amorphous Nb76Ti24 oxide was studied in r²SCAN (remark: a learned potential made the glass), where its static dielectric constant equals 25.035. Within r²SCAN+rVV10 and HSE06, AlLa$_3$Se$_7$V (P6$_3$, No. 173) is found to have an electronic contribution to the dielectric constant of 6.99, an ionic dielectric constant of 8.21, a refractive index of 2.64, a Δn of 0.007, a normal-incidence reflectivity from ε$_∞$ of 0.203 and an electronic polarisability of 48.6 Å³ per formula unit.